DFT results

HISS+SOC run on lanthanum copper indium oxide LaCu₂InO₄ [P3̄m1, No. 164], under biaxial strain of -3% in the (0001) plane finished: average volume per atom = 15.2 A^3/atom
r2SCAN+U run on praseodymium nickel cobalt oxide Pr₂NiCoO₆ [R3̄, No. 148] (remark: 4f levels left out) finished: calculated minimum direct band gap = 1.10 eV
r2SCAN+rVV10 run on BaPb₂O₂Te [P2₁/m, No. 11] finished: average volume per atom = 26.2 A^3/atom
r2SCAN+U run on CrGeVO₆ [P4₂nm, No. 102] finished: bulk modulus B_0 = 231 GPa
r2SCAN shifted to the HSE06 gap + spin-orbit coupling run on BiSe2 [C2/m] finished: calculated blueshift of the absorption onset from the bandgap = 0.18 eV, energy at which direct absorption first reaches 10 per micrometre = 1.36 eV, direct optical absorption coefficient α at λ = 589 nm = 44 per μm, ideal solar cell efficiency η (thickness L = 0.5 μm, direct absorption) = 22.5 %
r²SCAN run on ScNiPdPt [Pmmm] finished: μ_Sc = -0.06 μB, μ_Ni = 0.54 μB, μ_Pd = 0.09 μB, μ_Pt = 0.09 μB
r²SCAN run on OsP3O9 [P-1] finished: SOC-corrected cohesive energy = 5.26 eV/atom
r²SCAN run on strontium platinum zinc germanide SrPt₂ZnGe [I4̄m2, No. 119] finished: E_form = -0.77 eV/atom
r2SCAN-L run on cesium silver rhodium fluoride Cs₂AgRhF₆ [Fm3̄m, No. 225] (remark: doubtful) finished: directionally averaged hole effective mass (harmonic mean) = 7.130 m_0
r2SCAN+rVV10 run on yttrium aluminum selenide YAlSe₃ [Pm, No. 6] finished: electron effective mass along b = 0.29 m_0, effective mass m_n* for electrons 3° away from [101] = 0.46 m_0, effective mass m_n* for electrons 14° away from [101̄] = 3.0 m_0
r2SCAN + spin-orbit coupling run on Ca₂Si₅N₈ [Cc, No. 9], negative charge carriers (e⁻) finished: Seebeck coefficient S at T = 600 K and doping concentration 1e+18 cm⁻³ = -514 μV/K, Seebeck coefficient S at T = 600 K and doping concentration 1e+19 cm⁻³ = -318 μV/K, Seebeck coefficient S at T = 600 K and doping concentration 1e+20 cm⁻³ = -140 μV/K, Seebeck coefficient S at T = 600 K and doping concentration 1e+21 cm⁻³ = -32 μV/K
r2SCAN+rVV10 run on tetragonal Ba₂SnO₄(001)/SiC(100) (F4̄3m), lattice match 2 finished: minimum interfacial distance = 1.64 Å
Boltzmann equation in r2SCAN run on lithium samarium telluride LiSmTe₂ [R3̄m, No. 166] finished: mean phonon Γ/ω at room temperature (r2SCAN BTE) = 26.00 %
r²SCAN run on magnesium copper phosphide Mg₃Cu₄P₄ [Immm, No. 71] finished: ε_1 at 633 nm = 15, ε_2 at 633 nm = 7.0
GGA-PBEsol run on ordered In₀.₆Ga₀.₄P₀.₆Sb₀.₄ [R3m, No. 160], +3% uniaxial deformation along [11̄00], cell otherwise fixed finished: energy relative to the unstrained structure = 6.850 meV atom⁻¹, uniaxial stress (tension positive) = 2.665 GPa
r²SCAN run on Sc3Hf5N8 [R-3m] finished: calculated band-gap energy (incl. SOC) = 0.00 eV
r²SCAN run on Ca₂Pt₅InAl₂ intermetallic [P4/mbm, No. 127] finished: product of resistivity and electron mean free path along the least favourable axis = 20.3 ×10⁻¹⁶ Ω m²
r2SCAN+U run on bismuth magnesium chromium oxide BiMgCrO₅ [P2₁/c, No. 14] finished: VB effective density of states at room temperature = 5.7e+19 per cm³, separation of the two highest valence bands in the VBM spin channel = 0.02 eV, energy spacing ΔE between the α- and β-spin valence-band tops = 1.91 eV
r²SCAN run on TmMn₆Ga₂Sn₄ intermetallic [P6/mmm, No. 191] finished: largest sphere-integrated spin magnetic moment (4f moments omitted) = 3.55 μB, total energy of the lowest non-AM ordering minus that of the lowest AM ordering = -81 meV per magnetic atom
r²SCAN run on Co2RuSi2 [I4/mmm], -1% biaxial strain in the (001) plane finished: lowest ω_opt(Γ) (< 0 if imaginary) = -33.83 cm⁻¹
r2SCAN+rVV10 run on cobalt chromium sulfide CoCrS₂ [P4̄m2, No. 115] finished: magnetization M = 0.00 μB/atom
r2SCAN + spin-orbit coupling run on BaScS₂F [P4/mmm, No. 123], negative charge carriers (e⁻) finished: Seebeck coefficient S at T = 900 K and doping concentration 1e+18 cm⁻³ = -584 μV/K, Seebeck coefficient S at T = 900 K and doping concentration 1e+19 cm⁻³ = -387 μV/K, Seebeck coefficient S at T = 900 K and doping concentration 1e+20 cm⁻³ = -201 μV/K, Seebeck coefficient S at T = 900 K and doping concentration 1e+21 cm⁻³ = -68 μV/K
r2SCAN+rVV10 run on Pmn21 Cu2ZnSiS4(010) on R-3m Bi2Te2S(0001) finished: interfacial work of separation = 0.274 J m⁻², minimum interfacial distance = 3.52 Å, interface dipole Δ = 0.0583 eV
r²SCAN run on rubidium lanthanum neptunium oxide Rb₃LaNp₂O₉ [P3̄m1, No. 164] finished: magnetization M = 0.00 μB/atom